First-principles data

La2MgCu2 (#127)
functional: r²SCAN
plasma frequency: 3.27 eV
rms Fermi velocity: 3.31 ×10⁵ m/s
resistivity times mean free path: 16.5 ×10⁻¹⁶ Ω m²
lowest plasma frequency: 3.26 eV
highest plasma frequency: 3.28 eV
resistivity times mean free path along best axis: 15.8 ×10⁻¹⁶ Ω m²

(10-10)-oriented CaIr2P2 surface (#154), terminated by P over Ca, from the bulk band edges
functional: HSE
surface ionization energy: 3.96 eV

Nb14MoPd (#123)
functional: r²SCAN
nearest neighbours (Nb–Mo): 2.81 Å
nearest neighbours (Nb–Nb): 2.82 Å
nearest neighbours (Nb–Pd): 2.86 Å

In8N5As3 (#156), neutral In vacancy (site 7 of 8), 48-atom cell
functional: PBEsol+D3(BJ)
remark: doubtful
density of states within about 0.4 eV of the Fermi level: 0.180 states/eV per atom

Li4CoO4 (#2)
functional: r²SCAN+U
formation energy: -1.74 eV per atom

LaCuSe2 (#14)
functional: r²SCAN shifted to the HSE06 gap
refractive index at long wavelengths: 2.93
electronic permittivity: 8.58
refractive index at 589 nm: 3.38
birefringence at long wavelengths: 0.131
birefringence at 589 nm: 0.328
onset of direct absorption at 1 per μm: 1.79 eV

SrMn7O12 (Im-3)
functional: r²SCAN+U
wavelength (dip in reflectance): 440 nm
reflectance (dip in reflectance): 13 %

Ca4BiNTe (#63), holes
functional: r²SCAN with spin–orbit coupling
remark: The undoped crystal's own electrons and holes change the coefficient by 10 μV/K or more up to 10¹⁸ per cm³ at 900 K, and the second set's often at heavier doping and lower temperature too. Those values hang on the gap, and on giving electrons and holes the same relaxation time. r2SCAN usually makes a gap too narrow. HSE06 gives these bands a gap of 0.87 eV
highest power factor over relaxation time (with a coefficient of at least 100 microvolt per K, 300 K): 2.4 ×10¹⁰ W/(m K² s)

Ba3W2O9 (#166), electrons
functional: r²SCAN with spin–orbit coupling
Seebeck coefficient at 300 K (doping 1e+18 per cm³): -521 μV/K
Seebeck coefficient at 300 K (doping 1e+19 per cm³): -326 μV/K
Seebeck coefficient at 300 K (doping 1e+20 per cm³): -151 μV/K
Seebeck coefficient at 300 K (doping 1e+21 per cm³): -40 μV/K

La3ScIn12 (#123)
functional: r²SCAN
reflectance (450 nm): 67 %
reflectance (550 nm): 72 %
reflectance (633 nm): 73 %
reflectance (650 nm): 73 %

CrPt6Pb (#123)
functional: GGA-PBEsol
density of states within about 0.2 eV of the Fermi level: 1.101 states/eV per atom
spin polarisation near the Fermi level: 55.88 %
largest spin moment on one atom: 2.653 μB
orbital moment of the most magnetic element: 0.202 μB

KCdAuS2 (#13)
functional: r²SCAN+rVV10
mean Bader basin volume (K): 21.4 Å³
mean Bader basin volume (Cd): 17.7 Å³
mean Bader basin volume (Au): 27.1 Å³
mean Bader basin volume (S): 30.1 Å³

boron replacing silicon at the interface of C54 TiSi2(311) on Si(111), 1.3×10¹⁴ per cm²
functional: r²SCAN
remark: another sort of site lies lower; a nearly equal site gives another shift; a lone dopant may differ; an idealized interface; this method failed its lab check
electron barrier: 0.41 eV
hole barrier: 0.37 eV

Ca8Rh2Zn (#8)
functional: r²SCAN
mean Bader basin volume (Ca): 19.7 Å³
mean Bader basin volume (Rh): 58.9 Å³
mean Bader basin volume (Zn): 57.9 Å³

C20H20AgF6N4P (I-4)
functional: HSE
theoretical band gap: 4.08 eV

FeAgGa (#129)
functional: r²SCAN
nearest neighbours (Fe–Fe): 2.47 Å
nearest neighbours (Fe–Ga): 2.53 Å
nearest neighbours (Ag–Ga): 2.79 Å

Al2TeO6 (P321)
functional: HSE
theoretical least direct gap: 5.07 eV
theoretical band gap with spin-orbit coupling: 5.08 eV
theoretical least direct gap with spin-orbit coupling: 5.08 eV

Ag3VF8 (#21)
functional: r²SCAN with spin–orbit coupling
orbital moments (spins along b, V): -0.016 μB
orbital moments (spins along c, V): -0.009 μB

Ca2Au3Ge2 (#12)
functional: r²SCAN
theoretical band gap with spin-orbit coupling: 0.00 eV

RbHIF7 (#2)
functional: r²SCAN
hole mass (at 14° from the normal to the ab plane): 12 m_e
hole mass (at 14° from [1−10]): 35 m_e

B (boron) (#58), single vacancy, site 4g at 0.33 0.98 0
functional: DD-RSH-CAM
transition level above valence band (+1/0): 1.01 eV
transition level below conduction band (+1/0): 1.11 eV
transition level above valence band (0/-1): 1.73 eV
transition level below conduction band (0/-1): 0.39 eV

SeF (#1)
functional: r²SCAN+rVV10
energy above hull: 33 meV/atom
cohesive energy: 2.91 eV/atom
density: 3.98 g/cm³

Ti4Ga5Al (#83)
functional: r²SCAN
root-mean-square Fermi velocity: 3.78 10⁵ m/s
plasma frequency along a: 3.78 eV
plasma frequency along b: 3.78 eV
plasma frequency along c: 2.85 eV

BeVSi2O6 (#15)
functional: r²SCAN+U
electron effective mass: 0.53 electron masses